DFT results

Compound	Space group	Method	Result
Rb2AuCuSe2	C2/m	BEEF-vdW	volume of the conventional unit cell (12 atoms) 442.4 Å³
ThSiC2	P21/c	r²SCAN	volume of the unit cell (16 atoms) 232.8 Å³